With DFT-r2SCAN, we obtain for monoclinic Y2O2(O2) (space group P2_1/c, no. 14) a minimum matching area on Si(111) within 2% lattice mismatch of 180 Å² and an epitaxial strain on Si(111) (best simple match) of 2.7 %.